Compound  Symmetry  Theory  Result
orthorhombic Mo3CB2  No. 38  r2SCAN  unit cell volume (24 atoms) 263.7 Å³; volume per atom 10.99 Å³
Ba2MgIrO6  Fm-3m  PBE  unit cell volume (40 atoms) 544.9 Å³; volume per atom 13.62 Å³